Calculated properties

[r2SCAN] LaCuSi [P63/mmc], (10-10) surface, ending in half a plane of La over CuSi: work function = 1.8 eV
[EV93] SrScP, (100) film, about 10 Å thick (on the ordered crystal's own axes), with Zr for the outermost Sc: work function = 3.0 eV
[BLYP] intermetallic Pt₃Pd₂Zn₄ [P3̄m1], (112̄0)-oriented surface, 6.4 Å film: work function = 4.5 eV
[r2SCAN] yttrium rhodium germanide (Y₃Rh₄Ge₁₃) [Pm3̄n], (1 1 0)-oriented surface: work function = 4.1 eV
[r2SCAN+rVV10] calcium gold arsenide (CaAuAs) [P6₃/mmc], (101̄2)-oriented surface: work function = 3.7 eV
[HSEsol] intermetallic Hf₃Zn₂In, thin (101)-oriented layer, about 12 Å thick ({301} on the underlying tetragonal axes): work function = 4.0 eV
[r2SCAN] intermetallic TiNiCuIn [F4̄3m], (1 1 1)-oriented surface, terminated by In over Ni: work function = 4.1 eV
[r2SCAN] Mn3Al9Si [P63/mmc], (10-11) surface, ending in 2 Al over Al: work function = 4.4 eV
[HSE06] intermetallic WNi₃Zn₂ [P4/mmm], (1 0 1)-oriented surface, 12.9 Å film: work function = 4.4 eV
[r2SCAN] intermetallic Fe₆Co [R3̄m], (213̄7)-oriented surface: work function = 4.1 eV
[r2SCAN+rVV10] bismuth indium telluride (BiIn₃Te₂) [I4/mmm], (1 0 1)-oriented surface, terminated by In over Te, In and Te: work function = 4.4 eV
[r2SCAN] yttrium rhodium silicide (YRh₂Si₂) [I4/mmm], (1 0 3)-oriented surface, terminated by Rh over Si: work function = 4.2 eV
[r2SCAN] intermetallic ZrOs [Pm3̄m], (1 1 0)-oriented surface: work function = 4.3 eV
[r2SCAN+rVV10] barium phosphide (Ba₅P₉) [Fdd2], (1 1 1)-oriented surface, terminated by Ba over P, P, P and Ba: work function = 2.7 eV
[HSE06] intermetallic Ag₅Cu₃ [C2/m], (1 0 0)-oriented surface, 4.5 Å film: work function = 4.2 eV
[r2SCAN] sodium chromium sulfide (NaCr₂S₄) [P2/m], (1 1 1̄)-oriented surface: work function = 5.2 eV